First-principles data

Within DFT (r2SCAN), orthorhombic ScYSi₂ (Amm2) is found to have an interband ε2 (0.5 eV) of 10, an interband ε2 (0.75 eV) of 27, an interband ε2 (1 eV) of 21, an interband ε2 (1.25 eV) of 15, an interband ε2 (1.5 eV) of 12 and an interband ε2 (2 eV) of 13.
monoclinic InSe was studied in r2SCAN+rVV10, where its nearest neighbours (In–Se) equals 2.68 Å.
orthorhombic WVZr (Imma) was studied in DFT (r2SCAN), where its shear modulus equals 49.5 GPa, its Young's modulus equals 136 GPa, its Poisson ratio equals 0.37, its density equals 10.3 g/cm³, its hydrostatic bulk modulus equals 175 GPa and its universal anisotropy index equals 0.19.
Within r2SCAN+rVV10, triclinic ReH₇C₂O₅ (P1̄) is found to have a field gradient Vzz (Re) of 23.8 ×10²¹ V/m², a field gradient's asymmetry (Re) of 0.89, a quadrupole coupling size (Re) of 1116 MHz and a highest NQR line (Re) of 300 MHz.
orthorhombic InHg₆Na (Cmmm) was studied in DFT (r2SCAN), where its mean Bader basin volume (Na) equals 9.5 Å³, its mean Bader basin volume (Hg) equals 28.1 Å³ and its mean Bader basin volume (In) equals 23.8 Å³.
SiO₂ layer on 4H-SiC(0001) with Si replaced by Ga at the interface (1.74×10¹⁴/cm²) was studied in hybrid DFT (HSE06) (remark: an idealized interface; this method failed its lab check), where its segregation energy (from the interior of 4H-SiC) equals -0.25 eV.
Within MACE-MPA-0+D3(BJ) (machine-learned potential), AgAl2S3I (Cm) (on the lattice of AgGa2S3I) (remark: without LO-TO splitting) is found to have a highest zone-center phonon of 448 cm⁻¹.
Within DFT (r2SCAN), chalcopyrite MgGeAs₂ is found to have a lattice thermal conductivity in its best direction at 300 K by the Boltzmann equation in r2SCAN of 17.08 W/(m K), a mean lattice thermal conductivity with one isotope of each element at 300 K by the Boltzmann equation in r2SCAN of 16.21 W/(m K), a share of the heat-carrying phonons' scattering that is by four-phonon collisions at 300 K by the Boltzmann equation in r2SCAN of 9.6 %, a free path beyond which half of the heat is carried at 300 K by the Boltzmann equation in r2SCAN of 169.4 nm, a lattice thermal conductivity along a at 300 K by the Boltzmann equation in r2SCAN of 15.24 W/(m K) and a lattice thermal conductivity along b at 300 K by the Boltzmann equation in r2SCAN of 15.24 W/(m K).
monoclinic C₁₀H₁₂N₂O₆S₂ (P2₁/c) was studied in r2SCAN+rVV10, where its field gradient Vzz (N) equals 8.60 ×10²¹ V/m², its field gradient's asymmetry (N) equals 0.15, its quadrupole coupling size (N) equals 4.25 MHz, its highest NQR line (N) equals 3.35 MHz, its field gradient Vzz (S) equals -1.51 ×10²¹ V/m² and its field gradient's asymmetry (S) equals 0.55.
Within DFT (r2SCAN), cubic InTi₃O (Pm3̄m) is found to have an elastic constant (C11) of 252 GPa, an elastic constant (C12) of 81.4 GPa and an elastic constant (C44) of 81.5 GPa.
orthorhombic GaPtV (Cmmm) was studied in DFT (r2SCAN), where its states at the Fermi level equals 0.44 per eV per atom.
Within PBE0, Al_Si-Al_Si in zircon (ZrSiO₄) (remark: Al_Si–Al_Si(+2) can rearrange into a lower defect; the host may rearrange around Al_Si–Al_Si(+2); the host may rearrange around Al_Si–Al_Si(+1)) is found to have a transition level above valence band (+2/+1) of 0.40 eV.